Computed values

MoErO4Cl [C2/m], substitutional Zr impurity at the Er site (ZrEr), in the growth regime where the defect forms most readily / r²SCAN with HSE06 band edges (remark: further charges may be stable) / formation energy with Fermi level at valence band top (charge +1): -1.62 eV / formation energy with Fermi level at valence band top (charge 0): 0.71 eV
AlZn2CuTe4 [I-42m], substitutional Mg impurity at the Al site (MgAl), in the growth regime where the defect forms most readily / r²SCAN+rVV10 with HSE06 band edges / formation energy with Fermi level at valence band top (charge 0): 0.94 eV / formation energy with Fermi level at valence band top (charge -1): 0.99 eV